Computed values

When Na2AgPbCl8 [P-1] is calculated with r2SCAN+rVV10, the conventional cell volume is 306.5 Å³ and the number of atoms in the cell is 12. When trigonal Cd7BeS6Se2 [P3m1] is calculated with PBEsol, the conventional cell volume is 385.4 Å³ and the number of atoms in the cell is 16.